First-principles data

r2SCAN meta-GGA predicts that La2Ge3 (space group Immm) has a states at the Fermi level per eV per atom of its element (La 5d) of 0.38, a states at the Fermi level per eV per atom of its element (La 4f) of 0.047, a states at the Fermi level per eV per atom of its element (Ge 4s) of 0.029 and a states at the Fermi level per eV per atom of its element (Ge 4p) of 0.19. r2SCAN meta-GGA predicts that S₈SbTa₃ (space group P6₃mc) has a wavelength (dip in reflectance) of 550 nm and a reflectance (dip in reflectance) of 30 %. r2SCAN meta-GGA predicts that As₆KNaSi₃Sn (space group P-1) has a volume of 25.8 Å³/atom. r2SCAN meta-GGA predicts that NbO2 (space group C2) has an elastic constant (C11) of 211 GPa, an elastic constant (C12) of 117 GPa, an elastic constant (C13) of 92.1 GPa, an elastic constant (C22) of 310 GPa, an elastic constant (C23) of 82.3 GPa and an elastic constant (C33) of 257 GPa. PBEsol+DMFT gives PtMoO4 (space group P2/c) (on the lattice of NiMoO4) a largest lasting moment of a d shell in the paramagnet of 0.164 μB, a largest instantaneous moment of a d shell of 1.631 μB and a mass enhancement of the quasiparticles of 1.148. r2SCAN+SOC gives electrons in the conduction band of Ca₃O₄Zn (space group Pmn2₁) a Seebeck coefficient at 900 K (doping 1e+18 per cm³) of -528 μV/K, a Seebeck coefficient at 900 K (doping 1e+19 per cm³) of -331 μV/K and a Seebeck coefficient at 900 K (doping 1e+20 per cm³) of -151 μV/K. r2SCAN shifted to the HSE06 gap gives Ca10AlTi8NbSi10O50 (space group P-1) a refractive index at 589 nm (at 26° from a) of 1.90, a refractive index at 589 nm (at 21° from c) of 1.92 and a refractive index at 589 nm (at 3° from b) of 2.07. r2SCAN+rVV10 gives La₄Ti₃O₁₂(0001) covered by BaSb₂O₆(11-20) a work of separation of 1.37 J/m², a shortest distance across of 2.04 Å and an interface dipole of 2.03 eV. r2SCAN meta-GGA predicts that In₄O₁₂Sn₃ (space group P1) has a highest mode slope of 5.1 cm-1/GPa, a highest mode Gruneisen parameter of 1.30, a least Gruneisen parameter of modes from 50 cm-1 of 0.37 and a bulk modulus of 180 GPa. r2SCAN meta-GGA gives AlPt₂RhSn₂Y₃ (space group Amm2) a field gradient Vzz (Sn) of -5.06 ×10²¹ V/m² and a field gradient's asymmetry (Sn) of 0.52. r2SCAN+rVV10 gives Br₄Fr₂NpO₂ (space group P2₁/c) a nearest neighbours (Np–O) of 1.76 Å, a nearest neighbours (Np–Br) of 2.80 Å and a nearest neighbours (Fr–O) of 3.29 Å. r2SCAN+U gives Co3Ti(PO4)4 (space group Pm) an electrons per atom (filled shells, Co 3d) of 6.9, a band centre from the valence band top (filled shells, Co 3d) of -4.45 eV, an electrons per atom (filled shells, Ti 3d) of 1.9, a band centre from the valence band top (filled shells, Ti 3d) of -4.54 eV, an electrons per atom (filled shells, P 3p) of 1.0 and a band centre from the valence band top (filled shells, P 3p) of -5.96 eV.